Simulation summary

Formula; Space group; Case; Method; Result
Y3O4Br; Cmcm; Se on Br's site; r²SCAN with HSE06 band edges; "unpaired-spin count for q = +1 2; unpaired-spin count for q = 0 1; unpaired-spin count for q = -1 0.00"
orthorhombic intermetallic PdPt3; Cmmm; -; r2SCAN; "reflectance at 450 nm 71 %; reflectance at 550 nm 77 %; reflectance at 633 nm 79 %; reflectance at 650 nm 79 %"
orthorhombic intermetallic La3Pd4Ga4; Immm; -; r2SCAN; "Ga 4s orbital occupancy per atom 1.1; centre of gravity of the occupied Ga 4s states with respect to the Fermi energy -6.43 eV; Ga 4p orbital occupancy per atom 2.0; centre of gravity of the occupied Ga 4p states with respect to the Fermi energy -2.63 eV"
Mn3In2Cl8; C2/m; (110) surface; r2SCAN; surface energy per unit area 0.1 J/m²